Simulation summary

With r²SCAN+rVV10, we obtain for Ba3Te2S (space group P-3m1) a minimum Ba–S interatomic distance of 3.27 Å and a minimum Ba–Te interatomic distance of 3.47 Å. With HISS, we obtain for monoclinic Ag2CO3 (+0.75% shear, axes [001] and [010]) a lowest zone-centre optic mode frequency (negative when imaginary) of 20.14 1/cm. With r²SCAN+rVV10, we obtain for AgTeCl (space group C2/m) a reflectance dip wavelength of 390 nm and a reflectivity at the dip wavelength of 18 %. With r²SCAN+U, we obtain for triple perovskite Ba3NiNb2O9 a logarithmic volume derivative of the magnetic moment of -0.06 and a K of 150 GPa. Calculations on a cubic NaF (100)/orthorhombic Cu2CdGeS4 (110) heterostructure with r²SCAN+rVV10 with HSE06 band edges yield a VBO (NaF relative to Cu2CdGeS4) of -3.92 eV and a CBO (NaF relative to Cu2CdGeS4) of 3.22 eV. With r²SCAN, we obtain for Ag2Zn4Ga (space group C2/m) a minimum Ag–Ga interatomic distance of 2.61 Å and a Zn–Zn nearest-neighbor distance of 2.63 Å. Calculations on B4NP2Sb (space group P3m1) with HSE yield a lowest zone-centre optic mode frequency (negative when imaginary) of 85.91 1/cm. Calculations on a cubic SrO (100)/monoclinic BiVO4 (010) heterostructure with r²SCAN+rVV10 with HSE06 band edges yield a VBO (SrO relative to BiVO4) of 0.0451 eV and a CBO (SrO relative to BiVO4) of 1.68 eV. Calculations on MgRu6P4 (space group P-6m2) with r²SCAN yield a reflectance at 450 nm of 45 %, a reflectance at 550 nm of 53 %, a reflectance at 633 nm of 54 % and a reflectance at 650 nm of 54 %. Calculations on Ca4AsSe2Cl (space group I4/mmm) with MACE-MPA-0 (machine-learned potential) yield a second-order elastic constant C44 of 22.94 GPa, a Poisson's ratio (Voigt–Reuss–Hill average) of 0.234, a longitudinal wave velocity of the polycrystalline aggregate of 4.959 km/s, a transverse wave speed cT in a polycrystalline solid of 2.921 km/s and a Debye temperature (elastic) of 322.8 K. Calculations on SrPd12P6 (space group R-3m) with r²SCAN yield a plasma energy of 1.93 eV, a root mean square (RMS) electron velocity on the Fermi surface of 1.98 ×10⁵ m/s, a resistivity–mean free path product (ρλ) of 30.1 ×10⁻¹⁶ Ω m², a minimum unscreened plasma frequency of 1.87 eV, a Drude plasma energy (maximum over directions) of 2.04 eV and a product of resistivity and electron mean free path along the most favourable axis of 28.4 ×10⁻¹⁶ Ω m². With r²SCAN with spin–orbit coupling, we obtain for electron transport in beta-Mg2P2O7 (space group C2/m) a Seebeck coefficient at 300 K and a carrier concentration of 1e+18 cm⁻³ of -397 μV K⁻¹, a Seebeck coefficient at 300 K and a carrier concentration of 1e+19 cm⁻³ of -207 μV K⁻¹ and a Seebeck coefficient at 300 K and a carrier concentration of 1e+20 cm⁻³ of -65 μV K⁻¹. Calculations on Fe2Pd8Sn (space group C2/m) with r²SCAN yield a Sn 5p orbital occupancy per atom of 2.6 and an EF-referenced center of mass of the occupied Sn 5p partial DOS of -4.07 eV. With r²SCAN, we obtain for Mg2(AsO4)F (space group Cc) (remark: signs depend on the cell's orientation) a piezoelectric polarisation per unit strain, e31 of -0.29 C m⁻², a piezoelectric polarisation per unit strain, e32 of -0.12 C m⁻², a piezoelectric polarisation per unit strain, e33 of 0.01 C m⁻² and a piezoelectric polarisation per unit strain, e35 of 0.13 C m⁻². Calculations on Mg8Ir4B (space group Fd-3m) with r²SCAN yield a reflectance at 450 nm of 56 %, a reflectance at 550 nm of 61 %, a reflectance at 633 nm of 58 % and a reflectance at 650 nm of 58 %. Calculations on a Ge dopant on a Zr site adjacent to a Ti dopant on a Zr site in monoclinic ZrO2 (space group P2_1/c) with r²SCAN yield a metastable trap level Et − Ev (0/-) of 3.29 eV and a metastable trap level Et − Ev (-/2-) of 2.75 eV.